crystal; space group; system; method; remark; result
Ca2PtO4; Pbam; electrons; HSE06 + SOC; -; "Seebeck coefficient at 300 K and a carrier concentration of 1e+18 cm⁻³ -641 μV/K; Seebeck coefficient at 300 K and a carrier concentration of 1e+19 cm⁻³ -444 μV/K; Seebeck coefficient at 300 K and a carrier concentration of 1e+20 cm⁻³ -251 μV/K; Seebeck coefficient at 300 K and a carrier concentration of 1e+21 cm⁻³ -91 μV/K"
V2MoAu; P4/nmm; -; r²SCAN; -; "color coordinate L* 84; redness (a*) 2; b* value 4; chroma (C*_ab) 4"
amorphous Zn0.47Si0.21Sn0.17W0.15Ox; -; -; r²SCAN+rVV10; a learned potential made the glass; "harmonic specific heat at 500 K 0.522 J/g·K; harmonic specific heat at 600 K 0.543 J/g·K"
Ti3Se2S4; P3m1; -; r²SCAN+rVV10; -; "dip position in the reflection spectrum 460 nm; reflectivity at the dip 26 %"
Pd2Au2In3; Cmmm; -; r²SCAN; -; "real part of the dielectric constant at a wavelength of 633 nm -13; imaginary permittivity ε″ at 633 nm 12"
Mg2VO3; Immm; -; r²SCAN+U; -; "1D u_rms(Mg) at 0 K 0.047 Å; 1D u_rms(V) at 0 K 0.037 Å; 1D u_rms(O) at 0 K 0.051 Å"
CrNbO4; I-4m2; -; r²SCAN+U; -; "mean Bader basin volume V_Bader of Cr 7.9 Å^3; mean Bader basin volume V_Bader of Nb 9.0 Å^3; mean Bader basin volume V_Bader of O 13.8 Å^3"
LiFeCr4O8; F-43m; at a temperature of 300 K; r²SCAN+U; -; "median free path ℓ of the phonons that carry heat 230 nm; κ-weighted median phonon speed 4.0 km/s; κ-weighted median phonon relaxation time 44 ps"
LaMg10Ag2; Fmmm; -; r²SCAN; -; "mean Bader basin volume V_Bader of La 29.3 Å^3; mean Bader basin volume V_Bader of Mg 14.8 Å^3; mean Bader basin volume V_Bader of Ag 42.2 Å^3"
RuPt2; P-3m1; -; DFT-LDA; -; atomic volume 14.2 Å3/atom
LaCuAl; P-62m; -; r²SCAN; metallic, and in good metals electrons carry most of the heat; "electronic thermal conductivity κ_e at 300 K estimated using the Wiedemann-Franz law 6.6 W m-1 K-1; B/G ratio 2.50; v_l 3.99 km/s; S-wave velocity V_S 2.04 km/s; average speed of sound 2.28 km/s; Debye temperature θ_D 245 K; minimum lattice thermal conductivity 0.58 W m-1 K-1"
MgSn2O5; Cmcm; N atom occupying an O lattice site, Wyckoff position 8f (0, 0.31, 0.06); r²SCAN with HSE06 band edges; -; luminescence band width at 300 K for capture of a hole by the defect with charge -1 0.62 eV
Zr5SiSb3; P63/mcm; -; r²SCAN; -; "interband ε_2 at 0.5 eV 65; interband ε_2 at 0.75 eV 46; interband ε_2 at 1 eV 36; interband ε_2 at 1.25 eV 42; interband ε_2 at 1.5 eV 35; interband ε_2 at 2 eV 19"
Zr2NiIr; P21/m; -; r²SCAN; -; density of electronic states at ε_F 0.75 per eV per atom
Zr3O3N2; Cm; Zr vacancy, on the 2a site, fractional coordinates 0, 0, 0; HSE; -; "(2+/+) charge transition level above the VBM 0.91 eV; (2+/+) charge transition level below the CBM 2.97 eV"
YAG (Y3Al5O12); -; Cr atom occupying an Al lattice site, on the 16a site, fractional coordinates 0, 0, 0; DD-RSH-CAM; -; "(2+/+) charge transition level above the VBM 0.17 eV; (2+/+) charge transition level below the CBM 7.97 eV; (+/0) charge transition level above the VBM 1.97 eV; donor ionization energy (+/0) 6.18 eV; acceptor ionization energy (0/-) 6.73 eV; (0/-) charge transition level below the CBM 1.41 eV"